Sr2AsI [No. 166] was studied in HSE06, where its calculated E_g equals 2.18 eV.

BiAlBr6 [No. 2] was studied in r2SCAN+rVV10, where its highest hole effective mass in any crystal direction equals 18.69 m_e, its separation ΔE between the top valence band and the next lower band at the hole band edge equals 0.07 eV, its smallest splitting between the lowest and next conduction bands near the conduction band minimum equals 0.29 eV, its minimum VB1–VB2 splitting over states near the VBM equals 0.00 eV, its heavier-carrier mean m* equals 5.15 m_e and its mean effective mass ratio max(m_e*, m_h*)/min(m_e*, m_h*) equals 5.43.